Calculated properties

When hexagonal Ti5Ge3 in P63/mcm, No. 193 is calculated with isotropic Eliashberg theory in r2SCAN, the T_c (iso. Eliashberg, r2SCAN, incl. any SOC correction) is 0.0 K.